Calculated properties

AgHfZr (P4/nmm); r²SCAN; lowest zone-center optical phonon frequency (negative if imaginary): 65.59 cm-1